diode avalanche simulation with ionisation coefficients from HSE06-matched PBE bands and PBE phonons predicts that a 5 × 10¹⁶ cm⁻³ doped, 0.5 µm thick In$_{4}$AsP$_{3}$ layer has a voltage at breakdown of 23.8 V.
VASP (mBJ) predicts that a 22-µm-thick zinc-blende GaN drift layer with a doping concentration of 2×10¹⁵ cm⁻³ has a voltage at breakdown of 3060 V and an electron drift velocity under breakdown conditions of 1.05 10⁷ cm/s.
VASP (mBJ) predicts that 2H-Al$_{2}$GaInN$_{4}$ (thickness 8 µm, doping 2e15 cm⁻³) has a voltage at breakdown of 2460 V, an E$_{crit}$ of 3.23 MV/cm, a decimal logarithm of the current density due to tunnelling at breakdown of -3.67 A/cm² and a field at which the electron ionization coefficient α equals 10⁴ cm⁻¹ of 4.03 MV/cm.